Calculated properties

W2Se (space group C2/m, no. 12) by GFN1-xTB (tight binding) => average volume per atom 18.9 Å³ per atom
La3Ga2 (space group I4/mmm, no. 139), (001)-plane biaxial strain: +1.5% by PBEsol => frequency of the lowest Γ-point optical mode (negative values denote imaginary frequencies) 42.78 cm^-1